We ran r2SCAN+rVV10 on CuTa₂Se₅ (Cmcm) and found that its g(E_F) is 0.47 per eV per atom.
We ran DFT (r2SCAN) on Co₂NiIr₃ (Cmmm) and found that its net magnetization is 0.13 T and its spin polarization P at the Fermi energy is -10 %.
We ran DFT (r2SCAN) on V₅Ru₃ (Cmmm) and found that its bare plasma frequency ω_pl is 4.33 eV, its square root of the mean-square Fermi velocity is 3.84 ×10⁵ m/s, its ρ_0 × λ is 11.4 ×10⁻¹⁶ Ω m², its minimum plasma energy ħω_p is 3.92 eV, its ω_p,max is 4.53 eV and its resistivity–mean free path product along the best axis is 10.1 ×10⁻¹⁶ Ω m².
We ran DFT (r2SCAN) on TlSr2SbO6 (P21/c) and found that its V_zz at the Tl nucleus is -3.55 ×10²¹ V/m², its EFG asymmetry parameter η at the Tl site is 0.81, its V_zz at the Sr nucleus is -5.16 ×10²¹ V/m², its EFG asymmetry parameter η at the Sr site is 0.28, its Sr quadrupolar coupling constant C_Q (absolute value) is 38.1 MHz and its highest ν_NQR(Sr) is 6.31 MHz.